formula	symmetry	case	method	result
MnUO₄	Imma, #74	-	r²SCAN+U	C11 232 GPa; C12 30.9 GPa; C13 -1.5 GPa; C22 270 GPa; C23 57.4 GPa; C33 171 GPa
Mg₃RhPd₂Ga₃	P6̄2m, #189	neutral Rh-on-Mg antisite defect, pure-element reservoirs, 27-atom supercell	r²SCAN	defect formation enthalpy ΔHf 0.25 eV
(110) tetragonal spinel Cu₂GeO₄ surface	-	terminated by half a layer of Cu₂O₄, with Ge, Cu₂O₄, Ge, Cu₂O₄, Ge and Cu₂O₄ beneath, from the bulk band edges	HSE	surface ionisation energy 8.79 eV
C₁₄H₁₆N₆O₄	P2₁, #4	-	r²SCAN with spin–orbit coupling	hole-band spin splitting 0.00 meV; spin splitting of the conduction band 0.00 meV
Bi2Se2S	R3m	-	r²SCAN+rVV10	incompressibility 34 GPa
BiCuO₂	Immm, #71	-	r²SCAN	effective hole mass parallel to b 0.61 mₑ; hole eff. mass (a direction) 3.3 mₑ; hole mass parallel to the c-axis 12 mₑ
Rb₂KRuO₄	C2, #5	-	r²SCAN shifted to the HSE06 gap	long-wavelength limit of the optical refractive index n∞ 1.84; optical dielectric constant 3.40; 589 nm refractive index 1.96; long-wavelength birefringence 0.121; Δn(589 nm) 0.178; lowest photon energy with direct absorption coefficient α_dir ≥ 1 μm⁻¹ 2.27 eV
Cu₂MoS₄	P4̄2m, #111	interstitial H atom, Δμ at the growth limit of lowest defect ΔHf	r²SCAN+rVV10 with HSE06 band edges	energy of formation for net charge +1 with the electron chemical potential at the VBM 0.51 eV; energy of formation for net charge 0 with the electron chemical potential at the VBM 1.51 eV; energy of formation for net charge -1 with the electron chemical potential at the VBM 3.55 eV
CsTiO6Cl	P312	-1.2% biaxial strain in the (0001) plane	r²SCAN	minimum optical phonon frequency ω_min at the Γ point (imaginary modes negative) 39.54 cm-1; average high-frequency dielectric constant 3.589; n_avg (long-wavelength limit, mean over directions) 1.895; birefringence n∥ − n⊥ relative to the optic axis -0.386
ThCr2Si2-type SrPd2Sb2	I4/mmm	-	r²SCAN	average atomic basin volume of strontium from Bader analysis 20.0 Å3; average atomic basin volume of palladium from Bader analysis 22.2 Å3; average atomic basin volume of antimony from Bader analysis 27.3 Å3
NbPd8Cu2	C2/m	-	r²SCAN	plasma frequency ωp 3.18 eV; rms electron group velocity at EF 3.77 ×10⁵ m/s; λ × ρ0 20.7 ×10⁻¹⁶ Ω m²; smallest intraband plasma frequency 2.80 eV; largest principal value of ωp 3.70 eV; ρλ product along the best axis 17.1 ×10⁻¹⁶ Ω m²
Pb2Al6SnSi6O24	P3	-	r²SCAN	E_f -2.83 eV per atom